Computed values

| crystal | space group | case | experimental value | theory | result |
|---|---|---|---|---|---|
| Al1 P1 | P42/mnm, no. 136 | biaxial ε∥ = -3%, (100) plane | unstrained Al1 P1 (F-43m): static permittivity 9.8 (300 K) | DFT (PBEsol) | total (electronic + ionic) dielectric constant 10.7 |
| Au2 In2 Sr1 | Pnma, no. 62 | Au–In antisite pair, charge: 0 | - | DFT (r2SCAN) | formation energy of a close antisite pair 0.72 eV |
| Al1 Fe2 V1 | P4/mmm, no. 123 | - | - | DFT (r2SCAN) | lattice constant a 2.839 angstrom; c-axis lattice parameter 5.662 angstrom; D_calc 6.900 g/cm3; nearest-neighbor distance averaged over all atoms 2.438 angstrom |
| Cu1 Ge1 La3 S7 | P63, no. 173 | P-on-S substitution (site 2 of 3), 1 out of 14 | - | DFT (PBEsol) | ΔE_sub 2.69 eV |
| Cu1 F6 In1 Ni1 | P-31c, no. 163 | - | - | r²SCAN+U | In 5p PDOS per atom integrated over occupied states 0.5; In 5p-band center vs. EF (occupied states) -7.74 eV; F 2p PDOS per atom integrated over occupied states 5.6; F 2p-band center vs. EF (occupied states) -6.78 eV |
| Cu1 O1 Se1 Y1 | P4/nmm, no. 129 | Se-site vacancy, at the chemical potential limit most favorable to the defect | - | r²SCAN with HSE06 band edges | formation energy at the VBM for charge state +2 1.27 eV; formation energy at the VBM for charge state 0 2.18 eV; formation energy at the VBM for charge state -1 4.19 eV; formation energy at the VBM for charge state -2 6.30 eV |
| Mg(BF4)2 | C2/c | - | - | r²SCAN+rVV10 | energy spacing of the two uppermost valence bands 0.00 eV |
| Sc2 Se2 Te1 | R3m, no. 160 | - | - | optPBE-vdW | elastic modulus C13 10.01 GPa; elastic modulus C33 35.69 GPa; elastic modulus C44 9.55 GPa; Poisson's ratio (Hill) 0.240 |